DFT results

CeNiOs2B2 (Cmmm) / r2SCAN meta-GGA / density 13.14 g/cm³ / energy above competing phases -21 meV/atom / cohesive energy 6.70 eV/atom / states at Fermi level 0.44 per eV per atom
InCl (Cmcm) / PET-OMAD-S (machine-learned potential) (remark: without LO-TO splitting) / highest zone-center phonon 131 cm-1
HfN2W (P-6m2, no. 187) / SevenNet-0 (machine-learned potential) / lowest optical phonon at the zone centre (negative if imaginary) 78.00 cm⁻¹
Li7Cu2Au2Si4 (P-42m) / r2SCAN meta-GGA / formation energy -0.35 eV/atom